A substitutional oxygen impurity at the fluorine site in F6LiSb in R-3, #148 was studied in r2SCAN with HSE06 band edges, where its 300 K emission peak width (FWHM) for capture of a VBM hole by the -1 charge state equals 0.84 eV.
Within r2SCAN with HSE06 band edges, a nitrogen-on-aluminum antisite in Al2GaN3 in Cm, #8 (2a site at (0.67, 0, 0.33)) (remark: further charges may be stable) is found to have a ZPL (e⁻ capture at q = +1) of 2.38 eV, a relaxation energy for electron capture in charge state +1 of 0.77 eV, an average phonon energy for electron capture in charge state +1 of 69 meV, a Huang–Rhys factor (lower bound) for electron capture in the +1 charge state of 11.1, a classical electron capture barrier for charge state +1 of 0.85 eV and an emission peak energy for radiative electron capture in charge state +1 of 1.62 eV.
NiO5Zr2 in Pnma, #62 was studied in r2SCAN+U, where its volumetric mass density equals 5.24 g cm⁻³ and its energy relative to competing phases equals 125 meV atom⁻¹.
Within r2SCAN, Cr2Na3PdS6 in C2/m, #12 is found to have an energy above hull (E_hull) of 48 meV atom⁻¹, an atomisation energy per atom of 3.72 eV atom⁻¹ and a volumetric mass density of 3.62 g cm⁻³.
A neutral O vacancy (next to 2 In and 1 Ta) in InTaO4 in I41md (24-atom cell) was studied in r2SCAN, where its calculated largest gap near E_F equals 1.941 eV and its calculated gap between the highest occupied and lowest unoccupied levels equals 1.941 eV.
Within PBEsol, Co4Mo in I4/m, #87 is found to have a net magnetic moment μ of 0.69 μ_B/atom.
Cs5P5Se12 in P-4 was studied in AM05, where its formation enthalpy equals -0.63 eV atom⁻¹.
Within HSE06+SOC, electrons as charge carriers in S2Zr in R-3m, #166 is found to have a Seebeck coefficient at 900 K and a carrier concentration of 1e+18 cm⁻³ of -686 μV K⁻¹, a Seebeck coefficient at 900 K and a carrier concentration of 1e+19 cm⁻³ of -489 μV K⁻¹, a Seebeck coefficient at 900 K and a carrier concentration of 1e+20 cm⁻³ of -294 μV K⁻¹ and a Seebeck coefficient at 900 K and a carrier concentration of 1e+21 cm⁻³ of -125 μV K⁻¹.